DFT results

When the GaN/amorphous Ta0.9Hf0.1O2.45 interface is calculated with dielectric-dependent PBE0 (remark: a learned potential made the glass), the calculated E_g (insulator) is 5.625 eV.
We ran dielectric-dependent PBE0 on the WSe2 monolayer/amorphous Al0.5Si0.5N1.17 interface (remark: a learned potential made the glass; this method failed its lab check) and found that its calculated E_g (insulator) is 4.263 eV.
We ran dielectric-dependent PBE0 on the GaN/amorphous AlYO3 interface (remark: a learned potential made the glass) and found that its calculated E_g (insulator) is 6.42 eV.
When amorphous TiO2 on Ge is calculated with dielectric-dependent PBE0 (remark: a learned potential made the glass; this method failed its lab check), the calculated E_g (insulator) is 4.660 eV.
We ran dielectric-dependent PBE0 on amorphous Hf2Y2O7 on AlGaAs2 (remark: a learned potential made the glass; this method failed its lab check) and found that its calculated E_g (insulator) is 6.184 eV.
When the 4H-SiC/amorphous Ti0.6Sc0.4O1.8 interface is calculated with dielectric-dependent PBE0 (remark: a learned potential made the glass), the calculated E_g (insulator) is 4.948 eV.
When amorphous Hf0.9Zr0.1O2 on GaN is calculated with dielectric-dependent PBE0 (remark: a learned potential made the glass), the calculated E_g (insulator) is 6.125 eV.
When amorphous Hf0.7Lu0.3O1.85 on Si is calculated with dielectric-dependent PBE0 (remark: a learned potential made the glass; this method failed its lab check), the calculated E_g (insulator) is 6.101 eV.
We ran dielectric-dependent PBE0 on the GaN/amorphous Ti0.6Zn0.4O1.37N0.15 interface (remark: a learned potential made the glass) and found that its calculated E_g (insulator) is 4.291 eV.